compound	functional	remark	hole barrier [eV]
LuTi/a-Al2O3	r2SCAN with HSE06 band edges	a learned potential made the glass; doubtful	5.064
crystalline ScWN2/a-HfO2	r2SCAN with HSE06 band edges	a learned potential made the glass; doubtful	4.291